Computed values

[BEEF-vdW] Bi2CN2O2 (P-3m1), +1.2% biaxial strain in the (10-10) plane: volume per atom = 16.4 Å³/atom
[r²SCAN] cubic TaMnFeIr (F-43m): magnetization M = 1.25 Bohr magnetons per atom
[r2SCAN+rVV10] NaH2I (Pmmn): volume per atom = 24.2 Å³/atom
[r²SCAN] orthorhombic Y3Ir2Zn9 (Immm): E_form = -0.47 eV/atom